{"compound": "AlLaO3", "system": "N_i diffusion, rhombohedral, q=-1", "method": "HSE06", "remark": "this method missed its lab check", "migration energy E_m for 3D transport [eV]": 1.35}
{"compound": "B19 PtV", "space_group": "Pmma, #51", "method": "PET-OMAD-S (machine-learned potential)", "formation energy [eV per atom]": -0.58}